## monoclinic CuLa2O6Pt (P21/m, #11)
r2SCAN results
Néel temperature: 236 K
T_MFA: 416 K
asymptotic Curie temperature: -214 K

## rhombohedral Ca3Ni3O8Pd (R-3m, #166)
r²SCAN+U results
Néel temperature: 23 K
T_MFA: 40 K
asymptotic Curie temperature: 35 K
magnon bandwidth: 16 meV
largest spin-wave velocity: 0.84 km/s
slowest spin-wave velocity v_sw: 0.55 km/s

## MgVPd6 (P4/mmm)
r2SCAN results
Néel temperature: 315 K
T_MFA: 460 K
asymptotic Curie temperature: -252 K
magnon bandwidth: 367 meV
largest spin-wave velocity: 120 km/s

## triclinic Ag2Cl6CuPd (P1, #1)
r²SCAN+U+rVV10 results
Néel temperature: 5.9 K
T_MFA: 8.3 K
asymptotic Curie temperature: 5.7 K
magnon bandwidth: 6.4 meV
largest spin-wave velocity: 1.6 km/s
slowest spin-wave velocity v_sw: 0.51 km/s

## orthorhombic F4MnNa2 (Pbam, #55)
r²SCAN+U results
Néel temperature: 3.2 K
T_MFA: 11 K
asymptotic Curie temperature: 9.8 K
magnon bandwidth: 2.2 meV
largest spin-wave velocity: 0.12 km/s
slowest spin-wave velocity v_sw: 0.02 km/s

## tetragonal AlFeO4Sr (I-4, #82)
r²SCAN+U results
Néel temperature: 6.4 K
T_MFA: 12 K
asymptotic Curie temperature: -11 K
magnon bandwidth: 1.4 meV
largest spin-wave velocity: 0.76 km/s
slowest spin-wave velocity v_sw: 0.13 km/s

## double perovskite CrO6SbSr2 (I4/m, #87)
r²SCAN+U results
Néel temperature: 18 K
T_MFA: 24 K
asymptotic Curie temperature: 0.65 K
magnon bandwidth: 6.2 meV
largest spin-wave velocity: 1.5 km/s
slowest spin-wave velocity v_sw: 1.1 km/s
lab value: CrO6SbSr2 (phase not stated): Néel temperature 9 K

## AuTiF6 (C2/m)
r²SCAN+U+rVV10 results
Néel temperature: 19 K
T_MFA: 34 K
asymptotic Curie temperature: -32 K
magnon bandwidth: 18 meV
largest spin-wave velocity: 14 km/s

## trigonal FeO6PaPt (P-31c, #163)
r2SCAN results
Néel temperature: 77 K
T_MFA: 100 K
asymptotic Curie temperature: -151 K
magnon bandwidth: 13 meV
largest spin-wave velocity: 9.1 km/s
slowest spin-wave velocity v_sw: 5.2 km/s

## monoclinic AlCrIn2S6 (C2/c, #15)
r2SCAN results
Néel temperature: 27 K
T_MFA: 81 K
asymptotic Curie temperature: 70 K
magnon bandwidth: 28 meV
largest spin-wave velocity: 1.7 km/s
slowest spin-wave velocity v_sw: 0.80 km/s

## tetragonal F7Fr3Ni2 (I4/mmm, #139)
r²SCAN+U results
Néel temperature: 77 K
T_MFA: 144 K
asymptotic Curie temperature: -150 K
magnon bandwidth: 37 meV
largest spin-wave velocity: 16 km/s